First-principles data

1. Cs₂SiF₆ (space group Fm3̄m): r2SCAN shear modulus G 7.2 GPa, Young's modulus 19.2 GPa, Poisson's ratio 0.34, density 3.86 g cm⁻³, B 19.9 GPa, A^U 0.00
2. Sr₂Cu₅F₁₄ (space group C2/c): r2SCAN ΔHf -2.51 eV atom⁻¹
3. Ag₉Zn₂Al (space group P4/mmm): r2SCAN Zn-site Vzz 0.20 ×10²¹ V/m², (Vxx − Vyy)/Vzz at the Zn site 0.00, Zn quadrupolar coupling constant CQ (absolute value) 0.577 MHz, maximum zinc nuclear quadrupole resonance (NQR) frequency 0.173 MHz, Al-site Vzz -0.19 ×10²¹ V/m², (Vxx − Vyy)/Vzz at the Al site 0.00
4. Fe₂RuGe (space group Pmmm): r2SCAN optical absorption per unit volume of a small spherical particle in water between 400 and 700 nm 12 μm²/μm³, optical absorption per unit volume of a small spherical particle in water between 700 and 1350 nm 3.8 μm²/μm³
5. YHBr₂ (space group P6₃/mmc), -1.2% (0001) biaxial strain: HSE06+D3 lowest optical-branch frequency at the BZ center (negative for an imaginary mode) 12.62 1/cm
6. ordered inverse spinel Zn₂SnO₄ (space group P4₁22), V_Sn center: r2SCAN with HSE06 band edges (remark: further charges may be stable) zero-phonon line for hole capture in charge state -1 1.78 eV, relaxation energy E_rel (hole capture, initial charge -1) 0.59 eV, average phonon energy for hole capture in charge state -1 31 meV, S (Huang–Rhys, lower bound) for h⁺ capture at q = -1 18.8, classical hole capture barrier (q = -1) 0.60 eV, peak emission energy Eem for hole capture at charge -1 (if radiative) 1.19 eV
7. SrAl₄O₇ (space group C2/c), (001) surface plane, top layer O, then O and O: r2SCAN empty surface state depth below EC 0.35 eV, scalar surface stress ½ Tr f (positive if tensile) 1.2 N/m
8. ordered Cd₀.₆Hg₀.₄Se (space group I4̄m2): WC calculated band-gap energy 0.00 eV
9. La₃Ru₂ (space group R3̄c): r2SCAN lightness (L*) 78, color coordinate a* -1, CIE b* -1, colour coordinate C* (CIELAB) 1
10. Ca₂ZnPuO₆ (space group P2₁/c): r2SCAN+U O 2p electron count per atom (filled states) 4.9, centroid of the occupied O 2p PDOS (E_VBM = 0) -2.69 eV
11. Pd₄Pt₃Cu₂ (space group C2/m): r2SCAN lightness (L*) 86, color coordinate a* 0.00, CIE b* 4, colour coordinate C* (CIELAB) 4
12. Mg₂Rh₃Sb₂ (space group R3m): r2SCAN average Bader volume per Mg atom 5.6 Å3, average Bader volume per Rh atom 21.1 Å3, average Bader volume per Sb atom 23.4 Å3